Calculated properties

r²SCAN with HSE06 band edges gives a gallium vacancy defect (Vac_Ga) in monoclinic Ga3AlN4 (space group #8) (site 2a at 0.25 0 0.58) a unpaired electrons (charge +3) of 0.00, a unpaired electrons (charge +1) of 0.00, a unpaired electrons (charge 0) of 3, a unpaired electrons (charge -1) of 2, a unpaired electrons (charge -2) of 1 and a unpaired electrons (charge -3) of 0.00.
r²SCAN+rVV10 with HSE06 band edges predicts that Pn-3m Cu2O(110) on P42/mnm GeO2(100) has a valence offset (film less substrate) of 3.32 eV and a conduction offset (film less substrate) of 1.52 eV.